Computed values

With PET-OMat-S (machine-learned potential), we obtain for Y2In2Se (space group R-3m) a unit-cell volume (hexagonal axes) of 394.8 Å³ and a number of atoms in the cell of 15.
With rVV10+U, we obtain for Pb2ZnO2Br2 (space group C2/m) a volume of the conventional unit cell of 311.2 Å³ and a number of atoms in the cell of 14.
Calculations on Pb(SeO3)2 (space group P-3) with r2SCAN+rVV10 yield a cell volume V (Z = 1) of 135.6 Å³ and a volume per atom of 15.07 Å³.
Calculations on 1T-HfSe2 with rev-vdW-DF2 yield a cell volume V of 75.46 Å³, a number of atoms in the cell of 3 and a volume per atom of 25.15 Å³.